DFT results

- B19 TiPt in Pmma: LDA DOS within ~0.2 eV of EF 1.040 states/eV per atom, mean Fermi speed 3.291 10⁵ m/s
- Sc3Fe2Cu in P4/mmm, tetragonal: PBEsol DOS within ~0.2 eV of EF 0.913 states/eV per atom
- SrCuGe2 in R-3m, rhombohedral: r2SCAN+rVV10 DOS within ~0.2 eV of EF 0.281 states/eV per atom, mean Fermi speed 7.613 10⁵ m/s
- Sn3O in P4/mmm, tetragonal: PBEsol (remark: doubtful) DOS within ~0.2 eV of EF 0.385 states/eV per atom, mean Fermi speed 8.605 10⁵ m/s
- LaFeAl4 in Pmma, (001) surface, 13.8 Å film: PBEsol DOS within ~0.2 eV of EF 0.683 states/eV per atom
- ordered Zr0.5Ti1.5OS in P3m1, trigonal, on the lattice of ZrTi3C2S2: r2SCAN-L DOS within ~0.2 eV of EF 0.729 states/eV per atom
- bcc sodium, (111)-oriented surface, 9.6 Å film: PBEsol DOS within ~0.2 eV of EF 0.558 states/eV per atom
- La3ZnAl3Si2 in P-62m, hexagonal, (10-10)-oriented surface, 12.5 Å film: r2SCAN+SOC DOS within ~0.2 eV of EF 0.325 states/eV per atom
- BaPdSe3 in P63/mmc: LDA DOS within ~0.2 eV of EF 0.337 states/eV per atom
- AgNiAl2 in Pmma, orthorhombic: r2SCAN DOS within ~0.2 eV of EF 0.298 states/eV per atom
- BaSrIrMg in R3m, rhombohedral, -1.2% biaxial strain in the (0001) plane: r2SCAN DOS within ~0.2 eV of EF 0.756 states/eV per atom, E_strain 2.834 meV atom⁻¹, mean biaxial stress (tension positive) -0.979 GPa
- W4Mo3 in R-3m, rhombohedral: PBEsol DOS within ~0.2 eV of EF 0.512 states/eV per atom
- Au4In in I4/m, tetragonal: HISS+SOC DOS within ~0.2 eV of EF 0.235 states/eV per atom
- Co2NiCu in P4mm, tetragonal: LDA DOS within ~0.2 eV of EF 1.024 states/eV per atom, mean Fermi speed 2.878 10⁵ m/s, degree of spin polarisation around EF -59.02 %, largest single-site spin moment (m_max) 1.523 μ_B, magnetocrystalline anisotropy energy (positive for an easy axis) -0.019 meV atom⁻¹, magnetocrystalline anisotropy energy density (positive for an easy axis) -0.292 MJ/m³
- HfNbNiSi2 in C2/m, (010) surface, 7.6 Å film: HSE06 DOS within ~0.2 eV of EF 0.462 states/eV per atom
- ordered ScSi1.5Ge0.5 in R-3m, rhombohedral: PBEsol DOS within ~0.2 eV of EF 0.799 states/eV per atom, polarization-averaged intraband plasma energy 5.440 eV, bare in-plane plasma frequency ωp,ab 5.553 eV, free-carrier plasma energy in the c direction 5.205 eV, directionally averaged resistivity–mean free path product 8.513 10⁻¹⁶ Ω m², product of resistivity and electron mean free path in the ab plane 7.938 10⁻¹⁶ Ω m²